Calculated properties

When hexagonal titanium oxide TiO2 (#180) is calculated with vdW-DF-cx, the unit cell volume is 176.6 Å³ and the number of atoms in the cell is 9.
When monoclinic Cu2HgSnS3Te (#8) is calculated with DFT (PBEsol), the unit cell volume (16 atoms) is 365.4 Å³.